Simulation summary

Mg3Pd2AuIn3 (space group P-62m) by r2SCAN -> bare intraband plasma frequency ħω_p 5.24 eV, lowest bare plasma energy over all polarisations 5.18 eV, lowest volume plasmon energy E_p 11.26 eV, Q_LSP (−ε′/ε″) at 633 nm 0.62, solar absorptivity of the opaque material 31 %, T_vis of a 10 nm film 23 %
La3GaN (space group Pm-3m) by r2SCAN+rVV10 -> bare intraband plasma frequency ħω_p 3.41 eV, lowest volume plasmon energy E_p 11.18 eV, Q_LSP (−ε′/ε″) at 633 nm 0.33, solar absorptivity of the opaque material 45 %, T_vis of a 10 nm film 31 %, mean ε2 over 800–2500 nm (interband only, no Drude term) 23
TiNbGaAl (space group Pmmm) by r2SCAN -> bare intraband plasma frequency ħω_p 5.25 eV, lowest bare plasma energy over all polarisations 5.03 eV, lowest volume plasmon energy E_p 17.68 eV, Q_LSP (−ε′/ε″) at 633 nm 0.13, solar absorptivity of the opaque material 41 %, T_vis of a 10 nm film 31 %
NiCuZnAl (space group F-43m) by r2SCAN -> bare intraband plasma frequency ħω_p 8.05 eV, lowest volume plasmon energy E_p 16.09 eV, Q_LSP (−ε′/ε″) at 633 nm 0.65, solar absorptivity of the opaque material 30 %, T_vis of a 10 nm film 54 %, mean ε2 over 800–2500 nm (interband only, no Drude term) 4.0
Pd3GaSn (space group P21/m) by r2SCAN -> bare intraband plasma frequency ħω_p 4.92 eV, lowest bare plasma energy over all polarisations 4.41 eV, lowest volume plasmon energy E_p 12.25 eV, Q_LSP (−ε′/ε″) at 633 nm 0.37, solar absorptivity of the opaque material 38 %, T_vis of a 10 nm film 29 %
ScMg6Ag (space group P-6m2) by r2SCAN -> bare intraband plasma frequency ħω_p 3.62 eV, lowest volume plasmon energy E_p 11.10 eV, Q_LSP (−ε′/ε″) at 633 nm 0.85, solar absorptivity of the opaque material 25 %, T_vis of a 10 nm film 23 %, bandwidth of hyperbolic dispersion 0.00 eV
Sc4Co (space group I41/amd) by r2SCAN -> bare intraband plasma frequency ħω_p 2.05 eV, lowest volume plasmon energy E_p 12.65 eV, solar absorptivity of the opaque material 46 %, T_vis of a 10 nm film 26 %, bandwidth of hyperbolic dispersion 0.00 eV, mean ε2 over 800–2500 nm (interband only, no Drude term) 32
Ca3Au4Al7 (space group C2/m) by r2SCAN -> bare intraband plasma frequency ħω_p 4.08 eV, lowest bare plasma energy over all polarisations 3.04 eV, lowest volume plasmon energy E_p 13.58 eV, Q_LSP (−ε′/ε″) at 633 nm 0.53, solar absorptivity of the opaque material 32 %, T_vis of a 10 nm film 22 %
Ca3Ni3In (space group Cmcm) by r2SCAN -> bare intraband plasma frequency ħω_p 3.24 eV, lowest bare plasma energy over all polarisations 2.47 eV, lowest volume plasmon energy E_p 11.03 eV, Q_LSP (−ε′/ε″) at 633 nm 0.34, solar absorptivity of the opaque material 40 %, T_vis of a 10 nm film 32 %
LaPdAl4Ge2 (space group R-3m) by r2SCAN -> bare intraband plasma frequency ħω_p 3.43 eV, lowest bare plasma energy over all polarisations 2.32 eV, lowest volume plasmon energy E_p 15.06 eV, solar absorptivity of the opaque material 50 %, T_vis of a 10 nm film 18 %, bandwidth of hyperbolic dispersion 0.00 eV
Ba3Rh2Hg2 (space group C2/m) by r2SCAN -> bare intraband plasma frequency ħω_p 2.20 eV, lowest bare plasma energy over all polarisations 2.08 eV, lowest volume plasmon energy E_p 7.25 eV, solar absorptivity of the opaque material 50 %, T_vis of a 10 nm film 32 %, bandwidth of hyperbolic dispersion 0.00 eV
Sc2ZrRh (space group Imm2) by r2SCAN -> bare intraband plasma frequency ħω_p 3.94 eV, lowest bare plasma energy over all polarisations 3.14 eV, lowest volume plasmon energy E_p 13.78 eV, Q_LSP (−ε′/ε″) at 633 nm 0.10, solar absorptivity of the opaque material 42 %, T_vis of a 10 nm film 26 %
Nb5B2As (space group I4/mcm) by r2SCAN -> bare intraband plasma frequency ħω_p 3.21 eV, lowest volume plasmon energy E_p 21.73 eV, solar absorptivity of the opaque material 44 %, T_vis of a 10 nm film 21 %, bandwidth of hyperbolic dispersion 0.00 eV, mean ε2 over 800–2500 nm (interband only, no Drude term) 41
Sr3In2Sn (space group Cmmm) by r2SCAN -> bare intraband plasma frequency ħω_p 3.79 eV, lowest bare plasma energy over all polarisations 2.47 eV, lowest volume plasmon energy E_p 10.62 eV, Q_LSP (−ε′/ε″) at 633 nm 0.83, solar absorptivity of the opaque material 35 %, T_vis of a 10 nm film 40 %
LaScSb (space group P4/nmm) by r2SCAN+rVV10 -> bare intraband plasma frequency ħω_p 2.15 eV, lowest bare plasma energy over all polarisations 1.82 eV, lowest volume plasmon energy E_p 13.93 eV, solar absorptivity of the opaque material 57 %, T_vis of a 10 nm film 43 %, bandwidth of hyperbolic dispersion 0.00 eV
MgCo4In (space group F-43m) by r2SCAN -> bare intraband plasma frequency ħω_p 6.24 eV, lowest volume plasmon energy E_p 14.02 eV, Q_LSP (−ε′/ε″) at 633 nm 0.88, solar absorptivity of the opaque material 30 %, T_vis of a 10 nm film 29 %, mean ε2 over 800–2500 nm (interband only, no Drude term) 29
Ca4CuAgN2 (space group Amm2) by r2SCAN -> bare intraband plasma frequency ħω_p 2.12 eV, lowest bare plasma energy over all polarisations 0.36 eV, lowest volume plasmon energy E_p 11.03 eV, solar absorptivity of the opaque material 54 %, T_vis of a 10 nm film 40 %, bandwidth of hyperbolic dispersion 0.71 eV
BaCu2S3 (space group Immm) by r2SCAN -> bare intraband plasma frequency ħω_p 3.87 eV, lowest bare plasma energy over all polarisations 2.06 eV, lowest volume plasmon energy E_p 2.58 eV, width of the transparency window above the plasmon 0.00 eV, solar absorptivity of the opaque material 59 %, T_vis of a 10 nm film 75 %
ordered TiRhCuIn0.5Al0.5 (space group P-4m2) by r2SCAN -> bare intraband plasma frequency ħω_p 3.44 eV, lowest bare plasma energy over all polarisations 3.35 eV, lowest volume plasmon energy E_p 14.54 eV, solar absorptivity of the opaque material 47 %, T_vis of a 10 nm film 26 %, bandwidth of hyperbolic dispersion 0.00 eV
Co3Cu (space group R-3m) by r2SCAN -> bare intraband plasma frequency ħω_p 7.14 eV, lowest bare plasma energy over all polarisations 6.57 eV, lowest volume plasmon energy E_p 11.86 eV, Q_LSP (−ε′/ε″) at 633 nm 0.51, solar absorptivity of the opaque material 30 %, T_vis of a 10 nm film 23 %
AgSnGe2Se4 (space group Fmm2) by r2SCAN -> bare intraband plasma frequency ħω_p 3.08 eV, lowest bare plasma energy over all polarisations 2.91 eV, lowest volume plasmon energy E_p 16.62 eV, solar absorptivity of the opaque material 51 %, T_vis of a 10 nm film 20 %, bandwidth of hyperbolic dispersion 0.00 eV
HfCu12 (space group I4/mmm) by r2SCAN -> bare intraband plasma frequency ħω_p 4.78 eV, lowest bare plasma energy over all polarisations 3.97 eV, lowest volume plasmon energy E_p 12.11 eV, Q_LSP (−ε′/ε″) at 633 nm 0.64, solar absorptivity of the opaque material 27 %, T_vis of a 10 nm film 25 %
Co5Pt (space group P-62m) by r2SCAN -> bare intraband plasma frequency ħω_p 6.07 eV, lowest bare plasma energy over all polarisations 5.93 eV, Q_LSP (−ε′/ε″) at 633 nm 0.31, solar absorptivity of the opaque material 31 %, T_vis of a 10 nm film 12 %, bandwidth of hyperbolic dispersion 0.00 eV
Sc3Ir (space group Cmcm) by r2SCAN -> bare intraband plasma frequency ħω_p 2.50 eV, lowest bare plasma energy over all polarisations 1.62 eV, lowest volume plasmon energy E_p 13.19 eV, Q_LSP (−ε′/ε″) at 633 nm 0.02, solar absorptivity of the opaque material 45 %, T_vis of a 10 nm film 28 %